| formula | space group | functional | result |
|---|---|---|---|
| La2PdAu | Pmc21 | r²SCAN | density of states at the Fermi level with spin-orbit coupling 0.84 per eV per atom |
| Y2Au2Pb | P42/mnm | r²SCAN | density of states at the Fermi level with spin-orbit coupling 0.28 per eV per atom |
| Y6PtTe3S2 | C2/m | r²SCAN+rVV10 | density of states at the Fermi level with spin-orbit coupling 0.33 per eV per atom |
| NiIrGa | C2/m | r²SCAN | density of states at the Fermi level with spin-orbit coupling 0.48 per eV per atom |
| SrPdSn | P21/c | r²SCAN | density of states at the Fermi level with spin-orbit coupling 0.26 per eV per atom |
| NiMo6Te8 | P1 | r²SCAN | density of states at the Fermi level with spin-orbit coupling 0.23 per eV per atom |
| CrPt3Cu2 | Cmmm | r²SCAN | density of states at the Fermi level with spin-orbit coupling 0.66 per eV per atom; cohesive energy including spin-orbit coupling 4.72 eV per atom |
| PdCuAu | Cmcm | r²SCAN | density of states at the Fermi level with spin-orbit coupling 0.30 per eV per atom |